DFT results

r²SCAN gives Ag₂LaSrGe₂ (P3̄m1) a quadrupole coupling size (La) of 9.94 MHz, a highest NQR line (La) of 2.13 MHz, a field gradient Vzz (Ag) of 14.6 ×10²¹ V/m², a field gradient's asymmetry (Ag) of 0.00, a field gradient Vzz (Ge) of -4.45 ×10²¹ V/m² and a field gradient's asymmetry (Ge) of 0.00.

r2SCAN+U gives Na₂VCO₇P (P2₁) an electron density of states mass of 13 m_e, an effective density of conduction states at 300 K of 1.2e+21 per cm³, a distance to the next conduction band of its spin of 0.00 eV, a distance to the conduction bottom of the other spin of 1.24 eV, a hole mass of 7.8 m_e and a hole density of states mass of 4.9 m_e.

r²SCAN gives GaBeNaCl₄ (P2₁/m) a r2SCAN gap without the coupling of 4.53 eV.

DD-RSH-CAM predicts that LaAlF6 (Fm-3m) (+2% uniaxial strain along [110], other dimensions held) has a calculated band gap of 14.0 eV.

r²SCAN gives Ga₂IrRh (P4/mmm) a states at Fermi level with spin-orbit coupling of 0.45 per eV per atom.

HLE17 predicts that InSc₂Y₃N₆ (P4/mmm) has a hole mass (harmonic mean over directions) of 0.442 m_e.

r2SCAN shifted to the HSE06 gap predicts that B₈O (Cm) has an onset of direct absorption at 1 per μm of 3.69 eV, a calculated onset above band gap of 0.54 eV, an onset of direct absorption at 10 per μm of 4.63 eV, a direct absorption at 589 nm of 0.00 per μm and an efficiency of an ideal solar cell 0.5 μm thick by direct absorption of 0.4 %.

r2SCAN+U gives MnCuO₂ (Cmcm) a shear modulus of 45 GPa and a Young's modulus of 122 GPa.